Calculated properties

Mn3Rh4Sb [I4/mmm]
functional: r2SCAN
Mn 3d partial density of states at the Fermi level per eV per Mn atom: 0.12
Rh 4d partial density of states at the Fermi level per eV per Rh atom: 0.19
Sb 5s partial density of states at the Fermi level per eV per Sb atom: 0.016
Sb 5p partial density of states at the Fermi level per eV per Sb atom: 0.16

μ-Ta7Co6, under biaxial strain of +1% in the (0001) plane, other dimensions fixed
functional: r2SCAN
average nearest-neighbor distance ⟨dNN⟩: 2.555 Å
shortest Co–neighbor distance in the first coordination shell: 2.434 Å
maximum distance from Co to its first-shell neighbors: 3.037 Å

Ti5Pd [Cmmm], +1% [100] uniaxial strain
functional: r2SCAN
density of states within about 0.2 eV of the Fermi energy: 1.267 states/eV per atom
energy difference ΔE with respect to the unstrained lattice: 0.539 meV atom⁻¹
uniaxial stress (+ tensile, − compressive): 0.950 GPa

RhCuZn6 [Pmm2]
functional: r2SCAN
EFG Vzz (Rh): -1.60 ×10²¹ V/m²
rhodium electric field gradient (EFG) asymmetry parameter: 0.93
EFG Vzz (Cu): 1.22 ×10²¹ V/m²
copper electric field gradient (EFG) asymmetry parameter: 0.79
magnitude of e²qQ/h at the Cu site: 6.49 MHz
highest Cu NQR frequency: 3.56 MHz

Zr3O3N2 [Cm], point defect Al(Zr), position 2a, x/a = 0.72, y/b = 0, z/c = 0.87
functional: r²SCAN with HSE06 band edges
remark: further charges may be stable
spectral width of the emission at room temperature (e⁻ capture, initial q = 0): 0.60 eV

Hf2FeCu [P4/mmm]
functional: MACE-MPA-0 (machine-learned potential)
formation energy from the elements: -0.21 eV atom⁻¹

zinc-blende GaSb [F-43m], Si on Sb's site next to Zn on Ga's site
functional: HSE06
remark: shallow levels aren't counted
only stable charge state: -2 e

Hf2Fe3Co [R-3m]
functional: r2SCAN
net spin moment: 1.19 μ_B/atom